{"compound": "molybdenum disilicide (MoSi2)", "space_group": "Cmcm", "method": "r2SCAN-L", "unit cell volume (12 atoms) [Å³]": 164.4}
{"compound": "Ag2Zn3SiAs4", "space_group": "Pbca", "method": "r2SCAN+rVV10", "volume of the unit cell (Z = 8) [Å³]": 1590}
{"compound": "LiWN2", "space_group": "P63/mmc", "method": "GGA-PBE", "volume of the unit cell [Å³]": 78.08, "number of formula units Z": 2}
{"compound": "yttrium zirconate (Y2Zr2O7)", "space_group": "P-1", "method": "r2SCANh", "volume of the unit cell [Å³]": 143.8, "number of atoms in the cell": 11, "volume per atom [Å³]": 13.07}
{"compound": "Hg2AgSb", "space_group": "Amm2", "method": "PET-MAD-S 1.6 (machine-learned potential)", "remark": "doubtful", "unit-cell volume [Å³]": 231.4, "number of formula units Z": 2, "volume per atom [Å³]": 28.92}
{"compound": "PtInTl", "space_group": "F-43m", "method": "GGA-PBE", "conventional cell volume (Z = 4) [Å³]": 286.9}
{"compound": "ThCu2As2", "space_group": "Pnma", "method": "r2SCAN meta-GGA", "volume of the unit cell (20 atoms) [Å³]": 375.6, "volume per atom [Å³]": 18.78}
{"compound": "In3AlSbAs3", "space_group": "P3m1", "method": "DFT-LDA", "unit-cell volume [Å³]": 219.0, "number of formula units Z": 1}